1. NbPd6Ga (space group P4/mmm): r2SCAN states at the Fermi level 0.20 per eV per atom
2. Pd₂Cu₂AgAu₂ (space group C2/m): r2SCAN states at the Fermi level 0.28 per eV per atom
3. Sr4GaAs4 (space group P42/nmc): r²SCAN+rVV10 states at the Fermi level 0.52 per eV per atom
4. Y₃Au₄Zn₇ (space group C2/m): r2SCAN states at the Fermi level 0.43 per eV per atom
5. Sr₂WN₃ (space group C2/c): r2SCAN states at the Fermi level 0.25 per eV per atom
6. Ba₈Pd₂PtIn (space group P2/m): r2SCAN states at the Fermi level 0.57 per eV per atom
7. Li5Hg3 (space group Cmmm): r2SCAN states at the Fermi level 0.34 per eV per atom
8. La₂Rh₄CuP₃ (space group P4̄m2): r2SCAN states at the Fermi level 0.42 per eV per atom
9. Zn₂Sn (space group Cmcm): r2SCAN states at the Fermi level 0.31 per eV per atom
10. ScZr₄Zn (space group P4/mmm): r2SCAN states at the Fermi level 1.04 per eV per atom
11. La₂Ni₄CuSb₃ (space group P4̄m2): r2SCAN states at the Fermi level 0.46 per eV per atom
12. ScNbCo₂ (space group P4/mmm): r2SCAN states at the Fermi level 0.53 per eV per atom
13. LaPtAlSi₂ (space group I4mm): r2SCAN states at the Fermi level 0.34 per eV per atom
14. Ca₂In₅Sn₅ (space group P1̄): r2SCAN states at the Fermi level 0.44 per eV per atom
15. MgCu₂As₂ (space group I4/mmm): r2SCAN states at the Fermi level 0.35 per eV per atom
16. Sc₂InAl₂ (space group Cmmm): r2SCAN states at the Fermi level 0.55 per eV per atom